Computed values

| formula | symmetry | system | theory | result |
|---|---|---|---|---|
| chalcopyrite CdSiSb2 | - | substitutional Li on the Cd site (Li_Cd), in the growth environment that most promotes this defect | r2SCAN+rVV10 with HSE06 band edges | formation energy with Fermi level at valence band top (charge 0) 0.84 eV; formation energy with Fermi level at valence band top (charge -1) 0.85 eV |
| Ca2PdO4 | No. 55 | substitutional N on the O site (N_O), Wyckoff 4g, x = 0.21, y = 0.05, z = 0, equilibrium with the decomposition phases | r2SCAN with HSE06 band edges | formation energy with Fermi level at valence band top (charge +1) 4.89 eV; formation energy with Fermi level at valence band top (charge 0) 3.96 eV; formation energy with Fermi level at valence band top (charge -1) 5.90 eV |